Computed values

According to r²SCAN, Zr4CuGe [I422, tetragonal] has an unscreened Drude ħω_p of 3.09 eV, a lowest principal unscreened plasma frequency of 2.68 eV, a lowest plasmon frequency of 16.67 eV, a −ε1/ε2 at 633 nm of 0.17, a solar absorptivity of the opaque material of 41 % and a luminous transmittance of a 10 nm thick film of 29 %.

According to r²SCAN, MgAu2Al [P4/mmm, tetragonal] has an unscreened Drude ħω_p of 8.17 eV, a lowest principal unscreened plasma frequency of 7.21 eV, a lowest plasmon frequency of 15.13 eV, a −ε1/ε2 at 633 nm of 1.5, a solar absorptivity of the opaque material of 18 % and a luminous transmittance of a 10 nm thick film of 18 %.

At the r²SCAN level, Ba2SrAg3O6 [P4/mmm] shows an unscreened Drude ħω_p of 2.62 eV, a lowest principal unscreened plasma frequency of 0.57 eV, a lowest plasmon frequency of 20.14 eV, a solar absorptivity of the opaque material of 72 %, a luminous transmittance of a 10 nm thick film of 85 % and a hyperbolic window width of 0.20 eV.

According to r²SCAN, BaLa(BO3)2 [R-3, rhombohedral] has an unscreened Drude ħω_p of 0.90 eV, a lowest principal unscreened plasma frequency of 0.65 eV, a lowest plasmon frequency of 0.58 eV, a transparency bandwidth above the plasmon resonance of 0.33 eV, a solar absorptivity of the opaque material of 89 % and a luminous transmittance of a 10 nm thick film of 98 %.

At the r²SCAN level, SrHgAl [Imm2, orthorhombic] shows an unscreened Drude ħω_p of 3.55 eV, a lowest principal unscreened plasma frequency of 3.26 eV, a lowest plasmon frequency of 9.99 eV, a solar absorptivity of the opaque material of 44 %, a luminous transmittance of a 10 nm thick film of 24 % and a hyperbolic window width of 0.00 eV.

At the r²SCAN level, pyrochlore In2Ir2O7 shows an unscreened Drude ħω_p of 1.36 eV, a lowest plasmon frequency of 1.27 eV, a transparency bandwidth above the plasmon resonance of 0.00 eV, a solar absorptivity of the opaque material of 75 %, a luminous transmittance of a 10 nm thick film of 86 % and a mean imaginary dielectric constant ε₂ due to interband transitions at wavelengths of 800 to 2500 nm of 6.6.

At the r²SCAN level, LaAu2GeSi [I4mm, tetragonal] shows an unscreened Drude ħω_p of 4.81 eV, a lowest plasmon frequency of 13.24 eV, a solar absorptivity of the opaque material of 44 %, a luminous transmittance of a 10 nm thick film of 22 %, a hyperbolic window width of 0.00 eV and a mean imaginary dielectric constant ε₂ due to interband transitions at wavelengths of 800 to 2500 nm of 24.

At the r²SCAN level, Ag3Au2Zn3 [Pmmm, orthorhombic] shows an unscreened Drude ħω_p of 8.61 eV, a lowest principal unscreened plasma frequency of 8.53 eV, a −ε1/ε2 at 633 nm of 1.9, a solar absorptivity of the opaque material of 15 %, a luminous transmittance of a 10 nm thick film of 32 % and a hyperbolic window width of 0.00 eV.

At the r²SCAN level, CrP [P-6m2, hexagonal] shows an unscreened Drude ħω_p of 4.38 eV, a lowest principal unscreened plasma frequency of 4.25 eV, a lowest plasmon frequency of 9.68 eV, a solar absorptivity of the opaque material of 52 %, a luminous transmittance of a 10 nm thick film of 20 % and a hyperbolic window width of 0.00 eV.

According to r²SCAN, TiIrSi [Pnma, orthorhombic] has an unscreened Drude ħω_p of 2.49 eV, a lowest principal unscreened plasma frequency of 2.18 eV, a solar absorptivity of the opaque material of 48 %, a luminous transmittance of a 10 nm thick film of 22 % and a mean imaginary dielectric constant ε₂ due to interband transitions at wavelengths of 800 to 2500 nm of 23.

At the r²SCAN level, CaCoP [P2_13, cubic] shows an unscreened Drude ħω_p of 2.25 eV, a lowest plasmon frequency of 7.29 eV, a −ε1/ε2 at 633 nm of 0.10, a solar absorptivity of the opaque material of 44 %, a luminous transmittance of a 10 nm thick film of 30 % and a mean imaginary dielectric constant ε₂ due to interband transitions at wavelengths of 800 to 2500 nm of 37.

According to r²SCAN, CaPt6Ga4 [P-6m2, hexagonal] has an unscreened Drude ħω_p of 3.79 eV, a lowest principal unscreened plasma frequency of 3.21 eV, a lowest plasmon frequency of 14.97 eV, a −ε1/ε2 at 633 nm of 0.10, a solar absorptivity of the opaque material of 41 % and a luminous transmittance of a 10 nm thick film of 24 %.

According to r²SCAN, TbIrGe2 [Immm, orthorhombic] has an unscreened Drude ħω_p of 3.26 eV, a lowest principal unscreened plasma frequency of 2.28 eV, a lowest plasmon frequency of 17.62 eV, a solar absorptivity of the opaque material of 51 %, a luminous transmittance of a 10 nm thick film of 30 % and a hyperbolic window width of 0.00 eV.

According to r²SCAN, Ca2MgPt3 [R-3m] has an unscreened Drude ħω_p of 4.29 eV, a lowest principal unscreened plasma frequency of 4.02 eV, a lowest plasmon frequency of 9.02 eV, a −ε1/ε2 at 633 nm of 0.07 and a solar absorptivity of the opaque material of 40 %.

At the r²SCAN level, Y2B4C [Immm, orthorhombic] shows an unscreened Drude ħω_p of 4.39 eV, a lowest principal unscreened plasma frequency of 3.72 eV, a lowest plasmon frequency of 18.00 eV, a −ε1/ε2 at 633 nm of 0.11, a solar absorptivity of the opaque material of 50 % and a luminous transmittance of a 10 nm thick film of 42 %.

According to r²SCAN, SrAl3Ge3 [R-3, rhombohedral] has an unscreened Drude ħω_p of 2.79 eV, a lowest principal unscreened plasma frequency of 2.00 eV, a lowest plasmon frequency of 13.80 eV, a solar absorptivity of the opaque material of 62 %, a luminous transmittance of a 10 nm thick film of 45 % and a hyperbolic window width of 0.00 eV.

According to r²SCAN, Mg3PdZn2 [P4/mmm, tetragonal] has an unscreened Drude ħω_p of 7.19 eV, a lowest principal unscreened plasma frequency of 6.45 eV, a lowest plasmon frequency of 12.63 eV, a −ε1/ε2 at 633 nm of 2.2, a solar absorptivity of the opaque material of 18 % and a luminous transmittance of a 10 nm thick film of 25 %.

At the r²SCAN level, Pd8ZnSi2 [C2/m, monoclinic] shows an unscreened Drude ħω_p of 4.86 eV, a lowest principal unscreened plasma frequency of 4.67 eV, a −ε1/ε2 at 633 nm of 0.24, a solar absorptivity of the opaque material of 37 %, a luminous transmittance of a 10 nm thick film of 28 % and a hyperbolic window width of 0.00 eV.

According to r²SCAN, LaNi4P12 [Im-3] has an unscreened Drude ħω_p of 3.29 eV, a lowest plasmon frequency of 17.95 eV, a solar absorptivity of the opaque material of 44 %, a luminous transmittance of a 10 nm thick film of 25 % and a mean imaginary dielectric constant ε₂ due to interband transitions at wavelengths of 800 to 2500 nm of 39.

At the r²SCAN level, TaNiIrZn [I-4m2, tetragonal] shows an unscreened Drude ħω_p of 1.76 eV, a lowest plasmon frequency of 16.87 eV, a solar absorptivity of the opaque material of 44 %, a luminous transmittance of a 10 nm thick film of 14 %, a hyperbolic window width of 0.00 eV and a mean imaginary dielectric constant ε₂ due to interband transitions at wavelengths of 800 to 2500 nm of 37.

At the r²SCAN level, V6PdGe [Pm-3, cubic] shows an unscreened Drude ħω_p of 1.96 eV, a solar absorptivity of the opaque material of 36 %, a luminous transmittance of a 10 nm thick film of 15 % and a mean imaginary dielectric constant ε₂ due to interband transitions at wavelengths of 800 to 2500 nm of 57.

According to r2SCAN+rVV10, NbNi2TeSe [Pnma] has an unscreened Drude ħω_p of 2.65 eV, a lowest principal unscreened plasma frequency of 0.63 eV, a lowest plasmon frequency of 18.96 eV, a solar absorptivity of the opaque material of 51 %, a luminous transmittance of a 10 nm thick film of 29 % and a hyperbolic window width of 0.02 eV.

According to r²SCAN, RhPd6Au [P4/mmm] has an unscreened Drude ħω_p of 5.09 eV, a lowest principal unscreened plasma frequency of 4.47 eV, a −ε1/ε2 at 633 nm of 0.80, a solar absorptivity of the opaque material of 26 %, a luminous transmittance of a 10 nm thick film of 21 % and a hyperbolic window width of 0.00 eV.

According to r²SCAN, Hf3Mn2In3 [P-62m, hexagonal] has an unscreened Drude ħω_p of 3.36 eV, a lowest principal unscreened plasma frequency of 2.27 eV, a lowest plasmon frequency of 14.16 eV, a −ε1/ε2 at 633 nm of 0.07, a solar absorptivity of the opaque material of 43 % and a luminous transmittance of a 10 nm thick film of 26 %.

According to r2SCAN+rVV10, CaIr4Bi12 [Im-3, cubic] has an unscreened Drude ħω_p of 2.18 eV, a lowest plasmon frequency of 14.64 eV, a solar absorptivity of the opaque material of 42 %, a luminous transmittance of a 10 nm thick film of 15 % and a mean imaginary dielectric constant ε₂ due to interband transitions at wavelengths of 800 to 2500 nm of 29.

At the r²SCAN level, CaRu2Si2 [I4/mmm, tetragonal] shows an unscreened Drude ħω_p of 3.01 eV, a lowest principal unscreened plasma frequency of 2.04 eV, a lowest plasmon frequency of 19.56 eV, a solar absorptivity of the opaque material of 48 %, a luminous transmittance of a 10 nm thick film of 31 % and a hyperbolic window width of 0.00 eV.

At the r²SCAN level, Sc2FePd [P4/mmm, tetragonal] shows an unscreened Drude ħω_p of 5.27 eV, a lowest principal unscreened plasma frequency of 4.74 eV, a lowest plasmon frequency of 11.52 eV, a −ε1/ε2 at 633 nm of 0.38, a solar absorptivity of the opaque material of 41 % and a luminous transmittance of a 10 nm thick film of 36 %.

According to r²SCAN, YGa2Al [Cmcm, orthorhombic] has an unscreened Drude ħω_p of 3.55 eV, a lowest principal unscreened plasma frequency of 3.13 eV, a lowest plasmon frequency of 14.37 eV, a −ε1/ε2 at 633 nm of 0.06, a solar absorptivity of the opaque material of 37 % and a luminous transmittance of a 10 nm thick film of 15 %.

At the r²SCAN level, MgPd4Sn [C2/m, monoclinic] shows an unscreened Drude ħω_p of 6.23 eV, a lowest principal unscreened plasma frequency of 5.35 eV, a −ε1/ε2 at 633 nm of 0.65, a solar absorptivity of the opaque material of 32 %, a luminous transmittance of a 10 nm thick film of 38 % and a hyperbolic window width of 0.00 eV.

According to r²SCAN, Sc4RhZn3 [Pmmm] has an unscreened Drude ħω_p of 4.41 eV, a lowest principal unscreened plasma frequency of 3.74 eV, a lowest plasmon frequency of 13.26 eV, a −ε1/ε2 at 633 nm of 0.07, a solar absorptivity of the opaque material of 46 % and a luminous transmittance of a 10 nm thick film of 34 %.

At the r²SCAN level, CaAg2Ga4 [C2/m, monoclinic] shows an unscreened Drude ħω_p of 5.42 eV, a lowest principal unscreened plasma frequency of 4.72 eV, a lowest plasmon frequency of 12.39 eV, a −ε1/ε2 at 633 nm of 0.41, a solar absorptivity of the opaque material of 30 % and a luminous transmittance of a 10 nm thick film of 18 %.

According to r²SCAN, Ca2PdSi [Amm2, orthorhombic] has an unscreened Drude ħω_p of 3.85 eV, a lowest principal unscreened plasma frequency of 2.10 eV, a lowest plasmon frequency of 11.88 eV, a −ε1/ε2 at 633 nm of 0.14 and a solar absorptivity of the opaque material of 49 %.